Calculated properties

1. rhombohedral B4 C1 Sc1 Ti2 [R-3m, no. 166]: r²SCAN bulk resistivity at room temperature 9.7 μΩ·cm
2. tetragonal Sb2 Sc3 Zr1 [P-4m2, no. 115]: r²SCAN bulk resistivity at room temperature 48.5 μΩ·cm